Calculated properties

Crystal & Space group & System & Method & Remark & Highest-frequency Γ mode without LO–TO splitting [cm^-1] \\
\hline
rock-salt TiC & Fm-3m & +1.12% shear strain between [110] and [001] & MACE-MPA-0 (machine-learned potential) & without LO-TO splitting & 461 \\
Cs₂Sb₂Al₂O₇ & P3̄m1, trigonal & - & PBEsol & without LO-TO splitting & 1002 \\